First-principles data

Formula  Symmetry  Theory  Result
BaP2O5F2  #5  LDA  cell volume 261.6 Å³; number of formula units Z 2
HfAu4  C2/c  r2SCAN  cell volume (Z = 4) 357.4 Å³; volume per atom 17.87 Å³
B2 PtTi  #221  PBE  cell volume (2 atoms) 32.16 Å³
β-quartz silica  -  PET-OMAD-S (machine-learned potential)  cell volume 124.7 Å³; number of formula units Z 3
NbSiAs  #129  r2SCAN  cell volume (Z = 2) 97.20 Å³; volume per atom 16.20 Å³
Li3Bi  P63/mmc  PBE  cell volume (8 atoms) 169.0 Å³; volume per atom 21.13 Å³
La2Mg  #139  optB86b-vdW  cell volume (6 atoms) 192.4 Å³; volume per atom 32.06 Å³
RhGd6Cl10  #2  r2SCAN+rVV10  cell volume (Z = 1) 475.1 Å³
C40 vanadium disilicide  -  TPSS  cell volume (Z = 3) 112.2 Å³
GaNi3CuZr  #160  PET-OMat-S (machine-learned potential)  cell volume (hexagonal axes, Z = 3) 238.9 Å³
cadmium germanium nitride (CdGeN2)  #33  r2SCAN  cell volume (Z = 4) 209.9 Å³
rock-salt rubidium bromide  #225  LDA  cell volume 296.7 Å³; number of atoms in the cell 8